First-principles data

Task: estimate the r2SCAN meta-GGA result for Cr3NiCaO8 (space group R-3m, rhombohedral) (remark: another spin order may be lower).
Answer: total magnetic moment 8.00 μB/formula unit